formula & symmetry & theory & T$_{CW}$ [K] \\
\hline
NiInGaO$_{4}$ & Imma, orthorhombic & r2SCAN+U & -18 \\
γ-MnO(OH) & P21/c & r2SCAN+U & -152 \\
Cr$_{4}$ZnGaC$_{2}$ & P$\bar{6}$m2, hexagonal & r2SCAN & -564 \\
Pb$_{2}$Cu(BO$_{3}$)$_{2}$ & P2$_{1}$/c, monoclinic & r2SCAN+U & 0.81 \\